Calculated properties

Mg3Bi (space group P63/mmc) was studied in r2SCAN meta-GGA, where its nearest-neighbour Mg–Mg distance equals 3.13 Å and its shortest Mg–Bi distance equals 3.19 Å.

C8H16N2O8S2 (space group P-1) was studied in r²SCAN+rVV10, where its shortest H–N distance equals 1.03 Å, its shortest H–O distance equals 1.06 Å, its shortest C–H distance equals 1.09 Å, its shortest C–O distance equals 1.22 Å and its shortest H–S distance equals 1.35 Å.

Tl5SbSe4 (space group C2/m) was studied in r²SCAN+rVV10, where its shortest Sb–Se distance equals 2.86 Å and its shortest Tl–Se distance equals 2.94 Å.

Within r²SCAN+U, Li2CrO2F (space group P-3m1) is found to have a shortest Cr–O distance of 1.99 Å and a shortest Li–F distance of 2.02 Å.